Calculated properties

Formula  Space group  System  Method  Result
PtN2S2  No. 12  CB electrons  r2SCAN with spin–orbit coupling  maximum S²σ/τ at 300 K 76 ×10¹⁰ W/(m K² s); maximum S²σ/τ at 600 K 120 ×10¹⁰ W/(m K² s); maximum S²σ/τ at 900 K 130 ×10¹⁰ W/(m K² s)
Ti3FeRh2  No. 123  (101) face, 8.4 Å thick  GGA-PBEsol  density of electronic states g(E) within roughly 0.2 eV on either side of the Fermi level 0.844 states/eV per atom